Calculated properties

compound & symmetry & system & experimental value & theory & result \\
\hline
MoCl3 & Pm-3m & at 0.5 GPa & MoCl3 (phase not stated) at ambient pressure: density 3.74 g/cm³ & r2SCAN & cell parameter a 4.762 Å; ρ 3.110 g/cm^3; ⟨dNN⟩ 2.381 Å; minimum distance from Mo to its nearest neighbors 2.381 Å; longest Mo bond length in the first coordination shell 2.381 Å; (V − V0)/V0 -0.778 % \\
orthorhombic Y6SnS4 & No. 63 & 119Sn Mössbauer spectrum & - & r2SCAN & isomeric shift of Sn referred to CaSnO3 or SnO2 1.79 mm/s; QS(Sn) 1.06 mm/s; Vzz(Sn) -12.1 ×10²¹ V/m²; (Vxx − Vyy)/Vzz at the Sn site 0.61 \\
triclinic Sc15IrW16N48 & No. 1 & - & - & r2SCAN & ρ 8.05 g/cm^3; cohesive energy Ec 6.34 eV/atom \\
orthorhombic Mn5CP2 & No. 62 & treated as non-magnetic & - & r2SCAN+rVV10 & mean atomic volume 10.2 Å³ per atom \\
tetragonal Na2InAlTe4 & No. 82 & - & - & r2SCAN+rVV10 shifted to the HSE06 gap & calculated blueshift of the absorption onset from the bandgap 0.16 eV; direct optical absorption onset E_onset at 10 μm⁻¹ 3.10 eV; linear absorption coefficient (direct transitions, 589 nm) 0.00 per μm; ideal PCE at 0.5 μm absorber thickness (direct transitions only) 8.9 % \\
tetragonal NaEu4S5 & No. 87 & - & - & r2SCAN+rVV10 & local magnetic moment on Eu 6.65 μB \\
triclinic Zr(NH3)F4 & No. 2 & - & - & r2SCAN+rVV10 & conduction-band effective mass 6.30 mₑ \\
Ca2Pt3Ge & R-3m & - & - & r2SCAN & closest Pt–Ge contact distance 2.61 Å; closest Ca–Pt contact distance 3.03 Å \\
monoclinic MnSc2S4 & No. 12 & - & - & r2SCAN & Pugh's ductility index (B/G) 1.82; longitudinal wave velocity 5.98 km/s; shear wave velocity 3.37 km/s; Debye-averaged speed of sound 3.75 km/s; Debye temperature 410 K; minimum lattice thermal conductivity κ_min 0.95 W m-1 K-1 \\
rhombohedral Mg3ZnO4 & No. 166 & - & - & r2SCAN & E_above_hull 26 meV/atom; cohesive energy Ec 4.86 eV/atom; ρ 4.47 g/cm^3 \\
SrVHTeO6 & P21/c & (100) surface, ending in O over VO, from the bulk band edges & - & r2SCAN & E_vac − E_VBM 8.16 eV \\
Fm-3m Al(110) on Pm-3m KTaO3(110), fit 2 & - & - & - & r2SCAN+rVV10 & shortest interfacial contact distance 1.76 Å; dipole-induced potential shift at the interface 0.182 eV \\
Pd5Te & C2/m & - & - & r2SCAN & Vzz(Te) -5.85 ×10²¹ V/m²; (Vxx − Vyy)/Vzz at the Te site 0.58 \\
triclinic LiSc2Cr3O6(CO3)2 & No. 2 & - & - & r2SCAN & E_form -2.48 eV/atom \\
orthorhombic TlYZnSe3 & No. 63 & - & - & r2SCAN+rVV10 & Se 4p electron count per atom (filled states) 4.8; DOS-weighted average of E − E_VBM over occupied Se 4p states -2.14 eV \\
Cu2ZnGeTeS3 & Cm & (001) surface & - & r2SCAN & γ_surf 0.42 J m⁻² \\